Computed values

## Hf₆CP₂ in P2₁/c
r2SCAN results
total DOS at the Fermi energy calculated with SOC: 0.51 per eV per atom
cohesive energy Ec including the spin-orbit interaction: 6.58 eV per atom

## LaMg₃Pt in P2₁/m
r2SCAN results
total DOS at the Fermi energy calculated with SOC: 0.44 per eV per atom
cohesive energy Ec including the spin-orbit interaction: 3.37 eV per atom

## Cs₃Sn₄Cl₁₂ in Im3̄m
r2SCAN+rVV10 results
total DOS at the Fermi energy calculated with SOC: 0.12 per eV per atom

## Hf₂MnRu in P4/mmm
r2SCAN results
total DOS at the Fermi energy calculated with SOC: 0.59 per eV per atom
cohesive energy Ec including the spin-orbit interaction: 5.77 eV per atom

## Ti₈CrSb₂ in Immm
r2SCAN results
total DOS at the Fermi energy calculated with SOC: 0.66 per eV per atom

## Pd7Pt3 in C2/m
r2SCAN results
total DOS at the Fermi energy calculated with SOC: 1.60 per eV per atom

## CaPdPt in Imma
r2SCAN results
total DOS at the Fermi energy calculated with SOC: 0.64 per eV per atom

## Ti₄Nb₄Sn₃ in I4/mmm
r2SCAN results
total DOS at the Fermi energy calculated with SOC: 0.94 per eV per atom

## Ta₂Cr₃Cu in P6₃/mmc
r2SCAN results
total DOS at the Fermi energy calculated with SOC: 0.92 per eV per atom
cohesive energy Ec including the spin-orbit interaction: 4.79 eV per atom

## IrPtCuGa in F-43m
r2SCAN results
total DOS at the Fermi energy calculated with SOC: 0.34 per eV per atom

## CsAcAu2Sb2 in P-3m1
r2SCAN+rVV10 results
total DOS at the Fermi energy calculated with SOC: 0.11 per eV per atom

## Sr2CoPtO6 in P-1
r2SCAN+U results
total DOS at the Fermi energy calculated with SOC: 0.48 per eV per atom